Simulation summary

SrAgBi in P63/mmc / r2SCAN meta-GGA / volume of the unit cell (6 atoms) 181.6 Å³